Computed values

When CuRu2O6 (P42/mnm) is calculated with r2SCAN+U, the calculated band gap is 0.00 eV. We ran r2SCAN+rVV10 on monoclinic Ba₅CaTe₆ (C2/m) and found that its volume is 41.3 Å³ per atom. We ran DFT-PBEsol on Hf11N12 (P-1) and found that its formation energy is -1.87 eV per atom. When tetragonal LaIrSi₃ (I4mm) is calculated with DFT (r2SCAN), the nearest neighbours (Ir–Si) is 2.39 Å and the nearest neighbours (La–Si) is 3.15 Å. We ran DFT (r2SCAN) on tetragonal Rh₂UO₆ (P4₂/mnm) and found that its electron density of states mass is 25 m_e, its effective density of conduction states at 300 K is 3.1e+21 per cm³, its distance to the next conduction band is 0.00 eV, its hole mass is 1.9 m_e, its hole density of states mass is 4.5 m_e and its effective density of valence states at 300 K is 2.4e+20 per cm³. We ran r2SCAN+rVV10 on Ti₂AlC(0001) on Bi₂Se₃(0001) and found that its shortest distance across is 2.50 Å and its interface dipole is -0.28 eV. We ran DFT (r2SCAN) on Sc2Cd2C (R-3m) and found that its colour CIELAB (L*) is 83, its colour CIELAB (a*) is 0.00, its colour CIELAB (b*) is 0.00 and its colour CIELAB (C*) is 0.00. We ran DFT (r2SCAN) on monoclinic Na₄PdIn₃O₈ (C2/m) and found that its electron mass (along a) is 1.1 m_e, its electron mass (along b) is 1.1 m_e and its electron mass (normal to the ab plane) is 29 m_e. We ran r2SCAN+D3(BJ) on alpha-PtO2 (P-3m1) and found that its volume is 11.5 Å³ per atom. We ran DFT (LDA) on hexagonal NbNiAs (P-62m) (remark: doubtful: it includes the strain energy of another functional's geometry) and found that its formation energy is -0.55 eV per atom. We ran r2SCAN+rVV10 on hexagonal CrMoSe₂S₂ (P-6m2) (remark: without scattering by spins) and found that its lattice thermal conductivity along a at 300 K by the Boltzmann equation in r2SCAN is 62.35 W/(m K), its lattice thermal conductivity along b at 300 K by the Boltzmann equation in r2SCAN is 62.35 W/(m K), its lattice thermal conductivity along c at 300 K by the Boltzmann equation in r2SCAN is 1.50 W/(m K), its mean lattice thermal conductivity with one isotope of each element at 300 K by the Boltzmann equation in r2SCAN is 47.65 W/(m K) and its lattice thermal conductivity in its best direction at 300 K by the Boltzmann equation in r2SCAN is 62.35 W/(m K). We ran DFT (r2SCAN) on an isolated Cu impurity in orthorhombic WFeB (Pnma) (remark: it replaces Fe) and found that its heat of solution at saturation is 0.94 eV and its change of volume is 0.1 Å³ per solute atom. When rhombohedral Ti₆CSb (R-3) is calculated with DFT (r2SCAN), the formation energy is -0.46 eV per atom. When monoclinic RbKCdI₄ (P2₁/m) is calculated with r2SCAN+rVV10, the field gradient Vzz (Rb) is -1.41 ×10²¹ V/m², the field gradient's asymmetry (Rb) is 0.02, the quadrupole coupling size (Rb) is 4.54 MHz, the highest NQR line (Rb) is 2.27 MHz, the field gradient Vzz (K) is 0.71 ×10²¹ V/m² and the field gradient's asymmetry (K) is 0.90. When cubic Ca₄As₂Se (Fd-3m) is calculated with r2SCAN+rVV10, the rms displacement along one axis at 0 K (Ca) is 0.055 Å, the rms displacement along one axis at 0 K (As) is 0.047 Å and the rms displacement along one axis at 0 K (Se) is 0.050 Å. We ran HSE06 + SOC on the Al₀.₄₃₇₅Ga₀.₅₆₂₅N/Al₀.₈₁₂₅Ga₀.₁₈₇₅N heterojunction, pseudomorphic on AlN(0001) (remark: this method failed a lab check: barrier for holes) and found that its hole barrier from the first layer into the second is 0.393 eV.